Calculated properties

Ba$_{4}$CaZn in P4/mmm, No. 123 / HSE06 / unit cell volume 313.0 Å³ / number of formula units Z 1
B11 TiAg in P4/nmm, No. 129 / r2SCAN+D3 / unit-cell volume 66.92 Å³ / number of formula units Z 2 / volume per atom 16.73 Å³
Ti$_{2}$Ni$_{4}$P$_{3}$ in Pm, No. 6 / r2SCAN+rVV10 / unit-cell volume (Z = 5) 534.6 Å³
Ba2CrNbO6 in Fm-3m / HSE06 (remark: not the ground state) / unit-cell volume 517.3 Å³ / number of atoms in the cell 40
MgZnSnO$_{4}$ in Imma, No. 74 / SevenNet-0 (machine-learned potential) / cell volume V (Z = 4) 341.0 Å³
Si$_{2}$CGe in P-6m2, No. 187 / rev-vdW-DF2 / unit-cell volume (4 atoms) 84.38 Å³ / volume per atom 21.10 Å³
Pt$_{2}$NiAl in P4/mmm, No. 123 / r2SCAN+rVV10 / unit cell volume 53.64 Å³ / number of atoms in the cell 4 / volume per atom 13.41 Å³
Hf$_{2}$TiSnO$_{8}$ in Immm, No. 71 / SevenNet-0+D3(BJ) (machine-learned potential) / conventional cell volume (24 atoms) 288.6 Å³ / volume per atom 12.03 Å³
AgHgGaS$_{3}$ in Cm, No. 8 / r2SCAN / conventional cell volume (12 atoms) 276.0 Å³
Gd2O3 in P-1 / r2SCAN / unit cell volume 866.4 Å³ / number of formula units Z 12
Cu$_{2}$NiSn in P4/mmm, No. 123 / r2SCAN / volume of the unit cell (4 atoms) 53.72 Å³
manganese bromide in C2/m, No. 12 / LDA / volume of the unit cell (6 atoms) 146.7 Å³ / volume per atom 24.45 Å³
BiSnTe in P3m1, No. 156 / r2SCAN+rVV10 / cell volume V 200.5 Å³ / number of atoms in the cell 6
TlBaF$_{5}$ in Pnma, No. 62 / r2SCAN+rVV10 / cell volume (28 atoms) 406.0 Å³ / volume per atom 14.50 Å³
C$_{4}$H$_{8}$N$_{2}$O$_{2}$Se in P-1, No. 2 / r2SCAN+D3(BJ) / unit-cell volume (34 atoms) 326.8 Å³ / volume per atom 9.613 Å³
Co$_{2}$PdPt in P4/mmm, No. 123 / optB86b-vdW / conventional cell volume 52.26 Å³ / number of atoms in the cell 4
AuSn$_{2}$ in C2/m, No. 12 / HSE06 / unit cell volume 285.7 Å³ / number of atoms in the cell 12
Hf$_{5}$Te$_{4}$ in I4/m, No. 87 / r2SCAN / conventional cell volume 436.0 Å³ / number of formula units Z 2
Cu$_{2}$InAlO$_{4}$ in P-3m1, No. 164 / PBE+D3 / volume of the unit cell 95.82 Å³ / number of formula units Z 1 / volume per atom 11.98 Å³
RuO2 in P42/mnm / revTPSS / volume of the conventional unit cell 62.88 Å³ / number of atoms in the cell 6
RbLiCdS$_{2}$ in F222, No. 22 / PBEsol / unit cell volume 470.6 Å³ / number of formula units Z 4
Se$_{2}$S in C2, No. 5 / HSE06 / unit-cell volume (Z = 2) 202.0 Å³ / volume per atom 33.66 Å³
Ge$_{2}$OS in P-4m2, No. 115 / rev-vdW-DF2 / unit cell volume (4 atoms) 72.42 Å³ / volume per atom 18.11 Å³
niobium monosulfide in P-6m2, No. 187 / optB88-vdW / cell volume V 31.86 Å³ / number of atoms in the cell 2
Sr2InTaO6 in P4/mmm / LDA / unit cell volume 132.6 Å³ / number of formula units Z 1 / volume per atom 13.26 Å³
Ga$_{3}$Al$_{2}$N$_{2}$Sb$_{3}$ in Cm, No. 8 / PBEsol / unit cell volume (Z = 2) 395.2 Å³
MgGa3Al2 in Cmmm / r2SCAN / volume of the unit cell 206.5 Å³ / number of formula units Z 2 / volume per atom 17.21 Å³
potassium lead tribromide in R-3c, No. 167 / PBEsol / unit cell volume (hexagonal axes, Z = 6) 1112 Å³
Ca$_{2}$CoH$_{5}$ in I4mm, No. 107 / r2SCAN / unit cell volume 171.4 Å³ / number of formula units Z 2 / volume per atom 10.71 Å³
Ta$_{2}$GaAl in Cmcm, No. 63 / r2SCAN / unit cell volume 259.8 Å³ / number of formula units Z 4
tetragonal thallium monosulfide in I4/mcm, No. 140 / r2SCANh / cell volume (Z = 8) 427.0 Å³
CuBeTe$_{2}$ in R3m, No. 160 / optB86b-vdW / unit cell volume (hexagonal axes) 284.0 Å³ / number of formula units Z 3